Zr2Sr2BaO7 (I4/mmm, tetragonal)
functional: r2SCAN meta-GGA
net magnetic moment μ: 0.00 μ_B/atom

Sn2MgCl6 (R-3, rhombohedral)
functional: r2SCAN+rVV10
net magnetic moment μ: 0.00 μ_B/atom

Cs2NaYCl6 (Fm-3m)
functional: r2SCAN meta-GGA
net magnetic moment μ: 0.00 μ_B/atom

Bi6Cu2Mn7Sb2 (P-3m1, trigonal)
functional: r2SCAN+rVV10
net magnetic moment μ: 1.59 μ_B/atom

Bi2Cd (I4122, tetragonal)
functional: r2SCAN meta-GGA
net magnetic moment μ: 0.00 μ_B/atom

Sn3PtCo2Ta3 (Imm2, orthorhombic)
functional: r2SCAN meta-GGA
net magnetic moment μ: 0.00 μ_B/atom

LuCsSe2 (P63/mmc, hexagonal)
functional: r2SCAN meta-GGA
net magnetic moment μ: 0.00 μ_B/atom

RuZrN (P4/nmm, tetragonal), with the lattice vectors of ZrWN
functional: GGA-PBEsol
net magnetic moment μ: 0.14 μ_B/atom

Ir2NbB2 (P31, trigonal)
functional: r2SCAN meta-GGA
net magnetic moment μ: 0.00 μ_B/atom

NbZr2EuN4 (P63/mmc, hexagonal)
functional: r2SCAN meta-GGA
remark: the magnetic order is undecided
net magnetic moment μ: 0.88 μ_B/atom

K4Cl (P-3m1, trigonal)
functional: GGA-PBE
net magnetic moment μ: 0.00 μ_B/atom

BiTaO4 (P21)
functional: r2SCAN meta-GGA
net magnetic moment μ: 0.00 μ_B/atom

WSnBaO6 (P6322, hexagonal)
functional: r2SCAN meta-GGA
net magnetic moment μ: 0.00 μ_B/atom

Fe2SbTe3 (Pm, monoclinic)
functional: r2SCAN meta-GGA
net magnetic moment μ: 0.00 μ_B/atom

YBaCsCl6 (P-6, hexagonal)
functional: r2SCANh
net magnetic moment μ: 0.00 μ_B/atom

Cs2Ta3ReO12 (R3m)
functional: HSE06 hybrid DFT
net magnetic moment μ: 0.00 μ_B/atom